Simulation summary

compound; symmetry; method; unit cell volume (Z = 1) [Å³]; volume per atom [Å³]
monoclinic Hf3ZrZn2In5; Pm; PET-OMat-S (machine-learned potential); 230.1; 20.92